Calculated properties

Formula; Symmetry; Theory; Result
IrPdSi; F-43m; PBEsol; "elastic constant C44 59.49 GPa; Drude plasma energy (mean over directions) 7.079 eV; resistivity times mean free path, ρλ (mean over directions) 9.264 10⁻¹⁶ Ω m²; Poisson's ratio (Hill average) 0.338; longitudinal speed of sound in a polycrystal 5.288 km/s; transverse speed of sound in a polycrystal 2.615 km/s"
Ba2ZrPbO6; P4/mmm; MACE-MPA-0 (machine-learned potential); "elastic constant C44 57.91 GPa; Poisson's ratio (Hill average) 0.270; longitudinal speed of sound in a polycrystal 5.428 km/s; transverse speed of sound in a polycrystal 3.048 km/s; elastic Debye temperature 401.4 K"
Ti3AuAl2; P4/mmm; EAM (force field); "elastic constant C44 27.56 GPa; Poisson's ratio (Hill average) 0.358; longitudinal speed of sound in a polycrystal 3.891 km/s; transverse speed of sound in a polycrystal 1.829 km/s; elastic Debye temperature 235.2 K"
Nb4Mn; I4/m; PET-OMat-S (machine-learned potential); "elastic constant C44 15.78 GPa; Poisson's ratio (Hill average) 0.425; longitudinal speed of sound in a polycrystal 5.069 km/s; transverse speed of sound in a polycrystal 1.827 km/s; elastic Debye temperature 240.8 K"
Al3TiRh4; P4/mmm; PET-OMat-S (machine-learned potential); "elastic constant C44 98.88 GPa; Poisson's ratio (Hill average) 0.329; longitudinal speed of sound in a polycrystal 5.957 km/s; transverse speed of sound in a polycrystal 3.007 km/s; elastic Debye temperature 417.3 K"
Rb2CdZnSb2; P-6m2; PBEsol; "elastic constant C44 10.83 GPa; Poisson's ratio (Hill average) 0.239; longitudinal speed of sound in a polycrystal 3.115 km/s; transverse speed of sound in a polycrystal 1.823 km/s; elastic Debye temperature 184.3 K"
V8Nb; I4/mmm; MACE-MPA-0 (machine-learned potential); "elastic constant C44 4.71 GPa; Poisson's ratio (Hill average) 0.445"
CaCd2AsSb; P3m1; optPBE-vdW; "elastic constant C44 19.45 GPa; Poisson's ratio (Hill average) 0.283; longitudinal speed of sound in a polycrystal 3.611 km/s; transverse speed of sound in a polycrystal 1.987 km/s; elastic Debye temperature 218.7 K"
VIr2Zn; P4/mmm; MACE-MPA-0 (machine-learned potential); "elastic constant C44 121.7 GPa; Poisson's ratio (Hill average) 0.320; longitudinal speed of sound in a polycrystal 4.837 km/s; transverse speed of sound in a polycrystal 2.491 km/s; elastic Debye temperature 344.2 K"
SrMnHgGa2; P4/mmm; SevenNet-0 (machine-learned potential); "elastic constant C44 3.44 GPa; Poisson's ratio (Hill average) 0.381"
Mn3FeNi4; P4/mmm; PET-OMat-S (machine-learned potential); "elastic constant C44 101.2 GPa; Poisson's ratio (Hill average) 0.330; longitudinal speed of sound in a polycrystal 5.277 km/s; transverse speed of sound in a polycrystal 2.656 km/s; elastic Debye temperature 387.2 K"
NbRh4Al5; P4/mmm; PET-MAD-S 1.6 (machine-learned potential); "elastic constant C44 115.0 GPa; Poisson's ratio (Hill average) 0.259; longitudinal speed of sound in a polycrystal 6.268 km/s; transverse speed of sound in a polycrystal 3.576 km/s; elastic Debye temperature 491.5 K"
MgAuCuGa; F-43m; HSE06; "elastic constant C44 50.99 GPa; Poisson's ratio (Hill average) 0.387"
ScTi2Si2; P4/mbm; PET-MAD-S 1.6 (machine-learned potential); "elastic constant C44 109.0 GPa; Poisson's ratio (Hill average) 0.191; longitudinal speed of sound in a polycrystal 7.653 km/s; transverse speed of sound in a polycrystal 4.731 km/s; elastic Debye temperature 612.0 K"
LaPdAs; P-6m2; PET-MAD-S 1.6 (machine-learned potential); "elastic constant C44 34.65 GPa; Poisson's ratio (Hill average) 0.303; longitudinal speed of sound in a polycrystal 4.120 km/s; transverse speed of sound in a polycrystal 2.188 km/s; elastic Debye temperature 258.1 K"
Ba2LiO2Br; R-3m; SevenNet-0 (machine-learned potential); "elastic constant C44 10.40 GPa; Poisson's ratio (Hill average) 0.374; longitudinal speed of sound in a polycrystal 3.620 km/s; transverse speed of sound in a polycrystal 1.624 km/s; elastic Debye temperature 182.2 K"